DFT results

1. Na2Pb3Te4 in C2/m: r2SCAN+rVV10 energy above hull 81 meV/atom, cohesive energy 3.01 eV/atom, density 5.81 g/cm³, formation energy with spin-orbit coupling -0.552 eV/atom